First-principles data

Cs2MoLiF6 in Fm-3m / DFT-PBE / unit cell volume 678.4 Å³ / number of formula units Z 4
InAlPSb in Pm / DFT-PBE / unit-cell volume (8 atoms) 224.2 Å³
chalcopyrite AgAlSe2 in I-42d / DFT (r2SCAN) / volume of the conventional unit cell (Z = 4) 393.8 Å³ / volume per atom 24.61 Å³
MnPt2AsF3 in P-1 / r2SCAN+rVV10 / unit cell volume 1126 Å³ / number of atoms in the cell 70
Y3PdCu3 in Imm2 / DFT (r2SCAN) / unit cell volume (14 atoms) 290.4 Å³ / volume per atom 20.74 Å³
MgGe3S2Se2 in R-3m / DFT-PBEsol / unit cell volume (hexagonal axes) 482.2 Å³ / number of atoms in the cell 24
TiRu2GeO8 in Immm / SevenNet-0 (machine-learned potential) / unit cell volume 255.2 Å³ / number of atoms in the cell 24
CsRbNaScF6 in F-43m / DFT-PBEsol / unit cell volume (Z = 4) 657.6 Å³
holmium scandate in Pnma / DFT (r2SCAN) / unit cell volume (20 atoms) 242.0 Å³
Sc4Ru3Co in I4/mmm / DFT-PBEsol / volume of the unit cell 248.9 Å³ / number of atoms in the cell 16
TlSbTe2 in R3m / DFT-PBEsol / volume of the unit cell (hexagonal axes) 394.1 Å³ / number of formula units Z 3
NaCl-type strontium telluride / DFT-PBE / unit cell volume (Z = 4) 301.4 Å³ / volume per atom 37.67 Å³
Lu2SnC MAX phase / DFT (r2SCAN) / conventional cell volume (Z = 2) 164.0 Å³
VNiGa in P63/mmc / rMS-RPBEl / unit cell volume (Z = 2) 75.64 Å³
Cs2AgGaCl6 in P-3m1 / DFT-PBE / volume of the unit cell (Z = 1) 319.7 Å³ / volume per atom 31.97 Å³
NbTa2W3 in P2/m / hybrid DFT (HSE06) / conventional cell volume (6 atoms) 100.1 Å³